DFT results

CdNa2O2 (P2_1/c) | r2SCAN | average partial charge on sodium by Bader partitioning 0.85 e | average partial charge on cadmium by Bader partitioning 1.05 e | average partial charge on oxygen by Bader partitioning -1.38 e